Simulation summary

With SevenNet-0 (machine-learned potential), we obtain for Mn at the Ti position in ordered Zr0.5Ti0.5TaSi4 (space group Pmm2, No. 25) (1 in 4) a ΔE_sub of 1.57 eV. With GGA-PBEsol, we obtain for ordered Si0.5Sn0.5 (space group P3m1, No. 156) (-2.25% biaxial strain in the (0001) plane, other dimensions held) a directional harmonic mean hole mass ⟨1/m_h*⟩⁻¹ of 0.129 m0, a strain-induced change in total energy of 14.25 meV atom⁻¹ and a half-trace of the in-plane stress tensor (compression negative) of -3.935 GPa. With r2SCAN+U and HSE06, we obtain for cobalt zirconium hexafluoride (CoZrF6) (space group R-3m, No. 166) (remark: has imaginary modes) an optical permittivity ε_opt of 2.06, an ε_ion of 3.49, a n of 1.44, a birefringence magnitude of 0.004, a R (below E_g) of 0.032 and an electronic polarisability of 8.24 Å³ per formula unit. Calculations on Rb3La3PaSe8 (space group R-3m) with r2SCAN+rVV10 yield a magnitude of e²qQ/h at the La site of 28.5 MHz and a highest ν_NQR(La) of 6.08 MHz. With r²SCAN, we obtain for MgPd5Pt2 (space group Pbam) a Pd-4d N(E_F) per eV per Pd atom of 1.22 and a Pt-5d N(E_F) per eV per Pt atom of 1.40. Calculations on free holes in calcium magnesium disilicate diopside with r2SCAN with spin–orbit coupling yield a thermoelectric power at room temperature and a carrier density of 1e+18 cm⁻³ of 707 μV K⁻¹, a thermoelectric power at room temperature and a carrier density of 1e+19 cm⁻³ of 509 μV K⁻¹, a thermoelectric power at room temperature and a carrier density of 1e+20 cm⁻³ of 313 μV K⁻¹ and a thermoelectric power at room temperature and a carrier density of 1e+21 cm⁻³ of 135 μV K⁻¹. Calculations on CoAl2O4(111) covered by Ta3N5(110) with r2SCAN+rVV10 with HSE06 band edges yield a ΔE_v (Ta3N5 relative to CoAl2O4) of -0.27 eV and a ΔE_c (Ta3N5 relative to CoAl2O4) of -3.13 eV. Calculations on SrLa2Zn2Ga2 (space group R-3m, No. 166) with r²SCAN yield a main component V_zz of the EFG tensor at Ga of -0.39 ×10²¹ V/m², an asymmetry parameter η of the Ga EFG tensor of 0.00, a magnitude of e²qQ/h at the Ga site of 1.61 MHz and a highest ν_NQR(Ga) of 0.804 MHz. Calculations on MgTa2N4 (space group P63mc) with r²SCAN yield a magnetic moment per atom of 0.00 μB/atom. With rev-vdW-DF2, we obtain for antimonyl bromide (SbOBr) (space group P4/nmm, No. 129) (+4.5% biaxial strain in the (001) plane, other dimensions held) a directional harmonic mean hole mass ⟨1/m_h*⟩⁻¹ of 0.987 m0, a strain-induced change in total energy of 40.04 meV atom⁻¹ and a half-trace of the in-plane stress tensor (compression negative) of 6.459 GPa. Calculations on Ac3Al2CrO9 (space group P-3m1, No. 164) with HSE06 yield a largest magnitude of the magnetisation integrated over one Cr-centred atomic sphere of 2.42 μB. Calculations on SrEuBr2F2 (space group P4mm, No. 99) with r2SCAN+rVV10 yield a VB1–VB2 splitting in the spin channel of the VBM of 0.00 eV. With r2SCAN+rVV10, we obtain for C5H10ErNO8 (space group P21) a nitrogen 2p occupation number per atom of 4.1, a normalized first moment of the occupied N 2p projected density of states about the VBM of -6.86 eV, a hydrogen 1s occupation number per atom of 0.7, a normalized first moment of the occupied H 1s projected density of states about the VBM of -5.65 eV, an erbium 5d occupation number per atom of 1.2 and a normalized first moment of the occupied Er 5d projected density of states about the VBM of -3.91 eV. With r2SCAN+rVV10 shifted to the HSE06 gap, we obtain for Lu2SiAt2 (space group R-3m, No. 166) an ordinary-ray index of refraction at a wavelength of 589 nm of 2.98 and a refractive index along the c axis at 589 nm of 3.37. Calculations on Y5In2Ga (space group Pbam, No. 55) with r²SCAN yield a DOS at the Fermi level of 0.67 per eV per atom. Calculations on ferrous orthotitanate (Fe2TiO4) (space group C2/m, No. 12) (transition: Curie) with HSE06 fit to orders, Monte Carlo yield a T_C (HSE06, energy mapping) of 45 K. Experimentally, Fe2TiO4 (spinel, Fd-3m) has a Curie temperature of 142 K.